r²SCAN gives GeW2Si3O14 (P2) a volume of the unit cell of 614.4 Å³ and a number of atoms in the cell of 40.
r2SCAN+rVV10 predicts that SrP6N12H4 (Fmm2, No. 42) has a volume of the unit cell (92 atoms) of 972.4 Å³.
SevenNet-l3i5 (machine-learned potential) predicts that NaTiV2O6 (Cm) has a unit cell volume of 257.3 Å³, a number of formula units Z of 2 and a volume per atom of 12.87 Å³.
r²SCAN predicts that YCuAl11 (C2/m) has a unit-cell volume of 435.8 Å³, a number of atoms in the cell of 26 and a volume per atom of 16.76 Å³.